Calculated properties

Calculations on CrNi5Pt6 in Immm with r²SCAN yield a unit cell volume of 319.2 Å³ and a number of atoms in the cell of 24.
Calculations on La₆PtI₁₀ (lanthanum platinum iodide) in P-1, No. 2 with r2SCAN+rVV10 yield a unit cell volume (17 atoms) of 709.6 Å³ and a volume per atom of 41.74 Å³.
With MS-B86bl, we obtain for intermetallic AgY₂ in P4/mmm, No. 123 a unit cell volume (Z = 2) of 164.1 Å³ and a volume per atom of 27.34 Å³.
Calculations on ErAcAl4 in P6/mmm with r²SCAN yield a unit cell volume of 140.8 Å³ and a number of formula units Z of 1.
With SOGGA, we obtain for In₃AlN₃P in P3m1, No. 156 a unit cell volume of 128.8 Å³, a number of atoms in the cell of 8 and a volume per atom of 16.10 Å³.
Calculations on RbHgF₃ (rubidium mercury fluoride) in P2₁/m, No. 11 with r²SCAN yield a unit cell volume (60 atoms) of 1469 Å³.
Calculations on rock-salt rubidium chloride with PBE+D3(BJ) yield a unit cell volume of 285.3 Å³ and a number of formula units Z of 4.
With r²SCAN, we obtain for La3BiO2 in I4/mmm a unit cell volume (Z = 2) of 287.4 Å³.
Calculations on Sc₂TiSiO₇ in Cm, No. 8 with GGA-PBE yield a unit cell volume of 277.4 Å³ and a number of formula units Z of 2.
With PET-MAD-S 1.6 (machine-learned potential), we obtain for face-centered cubic palladium a unit cell volume (4 atoms) of 59.56 Å³.
Calculations on Ca₂Mn₂C₃ (calcium manganese carbide) in C2/m, No. 12 with r²SCAN yield a unit cell volume (14 atoms) of 184.5 Å³ and a volume per atom of 13.18 Å³.
With r²SCAN, we obtain for CaCo₂GeN in Cmcm, No. 63 a unit cell volume (20 atoms) of 270.2 Å³.
With r²SCAN, we obtain for Zr₈Ge₇OsO₃₂ in C2, No. 5 a unit cell volume of 1016 Å³ and a number of atoms in the cell of 96.
With r2SCAN+rVV10, we obtain for SrPuCl₆ (strontium plutonium chloride) in R-3, No. 148 a unit cell volume (hexagonal axes, 24 atoms) of 715.4 Å³.
With r²SCAN, we obtain for intermetallic Rh₂Pt₆In in P4₂/mnm, No. 136 a unit cell volume of 275.9 Å³ and a number of atoms in the cell of 18.
With GGA-PBEsol, we obtain for rhodium pernitride in Pnnm, No. 58 a unit cell volume of 54.28 Å³, a number of formula units Z of 2 and a volume per atom of 9.047 Å³.
Calculations on Li₂Mo(PO₄)₂ in P-3, No. 147 with r2SCAN+U yield a unit cell volume (13 atoms) of 150.0 Å³.
Calculations on scandia in Fdd2, No. 43 with PBE+D3(BJ) yield a unit cell volume (Z = 8) of 442.4 Å³ and a volume per atom of 11.06 Å³.
With SevenNet-l3i5 (machine-learned potential), we obtain for intermetallic Ti₂RuMo in P4/mmm, No. 123 a unit cell volume (4 atoms) of 60.58 Å³.
Calculations on intermetallic YAgCuPb in F-43m, No. 216 with LDA yield a unit cell volume of 309.3 Å³, a number of atoms in the cell of 16 and a volume per atom of 19.33 Å³.
With GGA-PBEsol, we obtain for TiTaB₂N in P3m1, No. 156 a unit cell volume (Z = 1) of 46.45 Å³ and a volume per atom of 9.290 Å³.
With r²SCAN, we obtain for NaY₄Co₅C₅ (sodium yttrium cobalt carbide) in P4₂/m, No. 84 a unit cell volume of 462.0 Å³, a number of atoms in the cell of 30 and a volume per atom of 15.40 Å³.
Calculations on MgVF₅ (magnesium vanadium fluoride) in C2/c, No. 15 with MACE-MPA-0 (machine-learned potential) yield a unit cell volume of 353.2 Å³ and a number of formula units Z of 4.
Calculations on Ba₂AuAs (barium gold arsenide) in R3m, No. 160 with GGA-PBEsol yield a unit cell volume (hexagonal axes, 12 atoms) of 432.7 Å³.